Simulation summary

tetragonal Sn2Zn2BaO7 [No. 139] was studied in r2SCAN with spin–orbit coupling, where its r2SCAN gap with the coupling equals 1.83 eV.
The W_Nb defect in cubic Mn2NbZr [No. 225] (sublattice concentration 1/8) was studied in r2SCAN+rVV10, where its substitution energy equals 0.19 eV.
rhombohedral MnCa2BaPHF4 [No. 160] was studied in r2SCAN, where its density equals 3.80 g/cm³ and its cohesive energy equals 4.68 eV/atom.
rhombohedral Au2Ni6NS [No. 166] was studied in r2SCAN, where its plasma frequency equals 2.91 eV, its rms Fermi velocity equals 2.27 ×10⁵ m/s, its resistivity times mean free path equals 14.6 ×10⁻¹⁶ Ω m², its lowest plasma frequency equals 2.42 eV, its highest plasma frequency equals 3.13 eV and its resistivity times mean free path along best axis equals 12.5 ×10⁻¹⁶ Ω m².
I-42d CuAlS2(110)/P-4m2 Si3Ge(112) [diamond structure (110)] was studied in HSE06 (remark: not checked against measurements), where its valence offset (film less substrate) equals -1.38 eV and its conduction offset (film less substrate) equals 0.91 eV.
Within PBEsol, cubic CdNaRb2F6 [No. 225] is found to have an energy of formation of -2.32 eV/atom.
tetragonal Zn2Ni5Mn [No. 139] was studied in r2SCAN, where its states at the Fermi level equals 0.54 per eV per atom.
The (Cu_Zn + Zn_Cu) defect complex in stannite-type GaZn2CuS4 (charge: 0) was studied in r2SCAN, where its energy to exchange two nearby atoms equals 0.30 eV.
Within r2SCAN, tetragonal Al3Ni2V [No. 123] is found to have an interband ε2 (0.5 eV) of 27, an interband ε2 (0.75 eV) of 34, an interband ε2 (1 eV) of 43, an interband ε2 (1.25 eV) of 37, an interband ε2 (1.5 eV) of 35 and an interband ε2 (2 eV) of 20.
monoclinic CsNS2O4F2 [No. 14] was studied in HSE06, where its calculated least direct gap equals 7.68 eV and its calculated band gap with spin-orbit coupling equals 7.65 eV.
The La_Si defect in sinoite (Si2ON2) (Δμ at the growth limit of lowest defect ΔH_f) was studied in r2SCAN with HSE06 band edges (remark: further charges may be stable), where its formation energy with Fermi level at valence band top (charge 0) equals 6.30 eV, its formation energy with Fermi level at valence band top (charge -1) equals 8.36 eV and its formation energy with Fermi level at valence band top (charge -2) equals 15.43 eV.
Within LDA, cubic CdZnCu4O8 [No. 216] (remark: doubtful) is found to have a volume of 10.3 Å³/atom.
cubic RhNaF6 (001) [No. 225] (8.3 Å thick layer) was studied in r2SCAN, where its surface electron affinity equals 7.76 eV.
Pnma YF3(010) grown on I-42d CuInTe2(110) was studied in r2SCAN+rVV10, where its work of separation equals 0.30 J/m², its shortest distance across equals 2.49 Å and its interface dipole equals -0.11 eV.
Within r2SCAN+rVV10, rhombohedral Zr2PS2 [No. 166] is found to have a field gradient Vzz (Zr) of -0.31 ×10²¹ V/m², a field gradient's asymmetry (Zr) of 0.00, a quadrupole coupling size (Zr) of 1.31 MHz, a highest NQR line (Zr) of 0.394 MHz, a field gradient Vzz (P) of -1.36 ×10²¹ V/m² and a field gradient's asymmetry (P) of 0.00.
Within r2SCAN, orthorhombic AlSiP3 [No. 62] is found to have a field gradient Vzz (Al) of -1.95 ×10²¹ V/m², a field gradient's asymmetry (Al) of 0.51, a quadrupole coupling size (Al) of 6.93 MHz, a highest NQR line (Al) of 1.98 MHz, a field gradient Vzz (Si) of 0.49 ×10²¹ V/m² and a field gradient's asymmetry (Si) of 0.66.
Conduction electrons in monoclinic Ag2SeO3 [No. 14] was studied in HSE06 with spin–orbit coupling, where its Seebeck coefficient at 300 K (doping 1e+18 per cm³) equals -483 μV/K, its Seebeck coefficient at 300 K (doping 1e+19 per cm³) equals -287 μV/K and its Seebeck coefficient at 300 K (doping 1e+20 per cm³) equals -116 μV/K.
Within r2SCAN with spin–orbit coupling, electrons in ZnWN2 [P63/mmc] (remark: The undoped crystal's own electrons and holes change the coefficient by 10 μV/K or more up to 10¹⁸ per cm³ at 600 K and up to 10¹⁹ at 900 K, and the second set's often at heavier doping and lower temperature too. Those values hang on the gap, and on giving electrons and holes the same relaxation time. r2SCAN usually makes a gap too narrow. HSE06 gives these bands a gap of 0.95 eV) is found to have a Seebeck coefficient at 900 K (doping 1e+18 per cm³) of -143 μV/K, a Seebeck coefficient at 900 K (doping 1e+19 per cm³) of -330 μV/K, a Seebeck coefficient at 900 K (doping 1e+20 per cm³) of -304 μV/K and a Seebeck coefficient at 900 K (doping 1e+21 per cm³) of -132 μV/K.
K3H5P4O14 [C2/c] was studied in r2SCAN, where its hole mass (along b) equals 9.2 m_e and its hole mass (along c) equals 10 m_e.
Within at 0 K, r2SCAN+rVV10, AlI3Cl4 [Pmn21] is found to have a largest clamped Pockels coefficient r of 40.60 pm/V, a largest clamped n³r of 207.7 pm/V and a clamped n³r over the permittivity along the field in the best direction of 44.42 pm/V.
monoclinic VSbSe4O12 [No. 14] was studied in r2SCAN, where its site moments (V) equals 1.51 μB.
Within r2SCAN+rVV10, orthorhombic TiS5 [No. 63] is found to have a barrier to sliding of 3.72 meV/Å² and a barrier to sliding, at the harder gap if there are two of 3.72 meV/Å².
Within r2SCAN, monoclinic AlIn3P3Sb [No. 8] is found to have a lowest optical phonon at the zone centre (negative if imaginary) of 40.09 cm⁻¹.
trigonal Al2TaHf3C2 [No. 156] was studied in r2SCAN, where its states at the Fermi level equals 0.31 per eV per atom.
Within r2SCAN, orthorhombic BeCdO2 [No. 33] (300 K) is found to have a frequency below which heat is carried in 100 nm grains (50%) of 78 cm-1 and a frequency below which heat is carried in 100 nm grains (90%) of 392 cm-1.
Al2SeSTe [Cc] (on the lattice of Ga2SeSTe) was studied in SevenNet-l3i5 (machine-learned potential), where its lowest optical phonon at the zone centre (negative if imaginary) equals 39.88 cm⁻¹.
Within r2SCAN, tetragonal TiSiS [No. 129] is found to have a resistivity times mean free path along worst axis of 148 ×10⁻¹⁶ Ω m².
Within LDA, zinc-blende BePo (compare: elements) is found to have a calculated band gap in LDA of 1.43 eV.
orthorhombic AgPtPdSc [No. 47] was studied in r2SCAN, where its bulk modulus equals 157 GPa.
Within r2SCAN, tetragonal CuFeSb (101) [No. 129] (top layer Cu, then Fe) is found to have a work function of 4.11 eV.
Within SG4, tetragonal AlCu3Ni [No. 107] (at 5 GPa) is found to have a density of states within about 0.2 eV of the Fermi level of 0.427 states/eV per atom.
Within r2SCAN+DMFT at 600 K with a fixed double counting, paramagnetic, ScZrFe3Ru [R3m] (double counting: fixed, bands: r2scan, kelvin: 600) is found to have a paramagnet's gap by DMFT of 0.0 eV, a paramagnet's largest lasting local moment along one axis by DMFT of 0.77 μB and a largest instantaneous local moment along one axis by DMFT of 1.94 μB.